First-principles data

When the Pd2Si (10-10)/LuN (100) interface is calculated with r2SCAN+rVV10, the shortest nearest-neighbour distance across the interface is 1.82 Å and the interfacial dipole shift is 1.98 eV.

We ran r2SCAN+rVV10 on the CuAu3 (100)/AgInTe2 (001) interface and found that its shortest nearest-neighbour distance across the interface is 2.57 Å and its interfacial dipole shift is -0.598 eV.

We ran r2SCAN+rVV10 on the fcc Co (110)/rhombohedral GeTe (11-20) interface and found that its shortest nearest-neighbour distance across the interface is 2.30 Å and its interfacial dipole shift is 0.101 eV.

When the TiAl3 (112)/ZnO (11-20) interface is calculated with r2SCAN+rVV10, the shortest nearest-neighbour distance across the interface is 1.85 Å and the interfacial dipole shift is -0.37 eV.

When the PtAs2 (100)/Sr2In2O5 (100) interface is calculated with r2SCAN+rVV10, the shortest nearest-neighbour distance across the interface is 1.75 Å.

We ran r2SCAN+rVV10 on P21/c La2SiO5(100) on P3221 SiO2(01-11) and found that its shortest nearest-neighbour distance across the interface is 1.62 Å.

When the VN (100)/CoGe2 (110) interface is calculated with r2SCAN+rVV10, the shortest nearest-neighbour distance across the interface is 1.79 Å and the work function of VN minus that of CoGe2 is -0.856 eV.

When the hexagonal C (0001)/FeP2 (010) interface is calculated with r2SCAN+rVV10, the shortest nearest-neighbour distance across the interface is 3.30 Å and the interfacial dipole shift is -1.18 eV.

We ran r2SCAN+rVV10 on the Mo3Ge (100)/ferroelectric orthorhombic ZrO2 (100) interface and found that its shortest nearest-neighbour distance across the interface is 2.04 Å and its interfacial dipole shift is -0.600 eV.

We ran r2SCAN+rVV10 on the Gd2BiO2 (001)/Cu2HgSiTe4 (001) interface and found that its shortest nearest-neighbour distance across the interface is 3.18 Å and its interfacial dipole shift is -0.523 eV.

When the Th (110)/LaCuOSe (100) interface is calculated with r2SCAN+rVV10, the shortest nearest-neighbour distance across the interface is 2.20 Å and the interfacial dipole shift is 0.46 eV.

We ran r2SCAN+rVV10 on the Ta3Al2C (100)/LaNbO4 (110) interface and found that its shortest nearest-neighbour distance across the interface is 1.84 Å and its interfacial dipole shift is 2.46 eV.

When the Ti3Se4 (10-10)/RuAl (110) interface, lattice match 2 is calculated with r2SCAN+rVV10, the shortest nearest-neighbour distance across the interface is 2.33 Å.

When I4/mcm V5Si3(100) on P3121 Te(10-10) is calculated with r2SCAN+rVV10, the shortest nearest-neighbour distance across the interface is 2.56 Å and the interfacial dipole shift is -0.951 eV.

When Pa-3 PdSb2(111) on R-3m Bi(0001) is calculated with r2SCAN+rVV10, the shortest nearest-neighbour distance across the interface is 2.73 Å.

When P63/mmc AuSn(10-11) on F-43m GaN(100) is calculated with r2SCAN+rVV10, the shortest nearest-neighbour distance across the interface is 2.14 Å and the interfacial dipole shift is 1.39 eV.

When the MoC (10-10)/PbTe (100) interface is calculated with r2SCAN+rVV10, the shortest nearest-neighbour distance across the interface is 2.17 Å.

When I4/mmm WSi2(101) on P63/mmc LaSeF(10-10) is calculated with r2SCAN+rVV10, the shortest nearest-neighbour distance across the interface is 1.79 Å and the interfacial dipole shift is 1.58 eV.

We ran r2SCAN+rVV10 on P63/mmc Nd(0001) on Fm-3m CaF2(111) and found that its shortest nearest-neighbour distance across the interface is 2.50 Å and its interfacial dipole shift is 1.37 eV.

We ran r2SCAN+rVV10 on the Pd4Se (001)/ferroelectric orthorhombic ZrO2 (100) interface and found that its shortest nearest-neighbour distance across the interface is 2.07 Å and its interfacial dipole shift is 0.136 eV.

When Pnma Ru2Si(001) on Pm-3m SrTiO3(110) is calculated with r2SCAN+rVV10, the shortest nearest-neighbour distance across the interface is 1.67 Å and the interfacial dipole shift is 0.50 eV.

When the Tc (0001)/GaTe (20-1) interface is calculated with r2SCAN+rVV10, the shortest nearest-neighbour distance across the interface is 2.59 Å and the interfacial dipole shift is 0.72 eV.

When the Bi2Ir2O7 (110)/SiC (110) (F-43m) interface is calculated with r2SCAN+rVV10, the shortest nearest-neighbour distance across the interface is 1.48 Å and the interfacial dipole shift is -0.890 eV.

We ran r2SCAN+rVV10 on the Sr3P4 (100)/Ba2BiSbO6 (11-20) interface and found that its shortest nearest-neighbour distance across the interface is 1.63 Å.